GGA-PBEsol run on monoclinic MgZn2Cd3O6 (space group C2, monoclinic) finished: unit cell volume = 333.7 Å³, number of formula units Z = 2
r²SCAN run on hexagonal Ba3As2Bi (space group P-62m, hexagonal) finished: unit cell volume (Z = 2) = 475.3 Å³
r²SCAN run on BaPb2Bi2 (space group R-3m) finished: unit cell volume (hexagonal axes, Z = 3) = 583.8 Å³, volume per atom = 38.92 Å³
r²SCAN run on hexagonal ErHg3 (space group P6_3/mmc, hexagonal) finished: unit cell volume (8 atoms) = 182.5 Å³